Calculated properties

Fe2ZrSi2 (space group I4/mmm) by DFT (PBEsol) => frequency of the lowest Γ-point optical mode (negative values denote imaginary frequencies) 161.7 1/cm, average linear thermal expansion coefficient at room temperature 6.895 ppm/°C, macroscopic Grüneisen parameter at room temperature 1.537, constant-pressure heat capacity (Cp) at room temperature 108.85 J/(mol K), entropy at 298.15 K 117.35 J/(mol K)